According to r2SCAN+rVV10, tetragonal ThSbAs (space group P4/nmm, No. 129) has a total spin moment of 0.00 μB per formula unit. At the r2SCAN meta-GGA level, LiErS2 (space group R-3m) (remark: 4f moments left out) shows a total spin moment per formula unit of 0.00 μB. According to LDA (VWN), rutile molybdenum dioxide (space group P4_2/mnm, No. 136) has a total magnetic moment per formula unit of 1.34 μB. According to r2SCAN meta-GGA, monoclinic CaAg4W3O12 (calcium silver tungsten oxide) (space group P2/c, No. 13) has a net moment per formula unit of 0.00 μB.